DFT results

| Formula | Method | Work of separation [J/m²] | Shortest distance across [Å] | Interface dipole [eV] |
|---|---|---|---|---|
| hexagonal AlN(101̄0) on a monoclinic Y₂GeO₅(201̄) substrate | r2SCAN+rVV10 | 1.65 | 1.75 | 0.26 |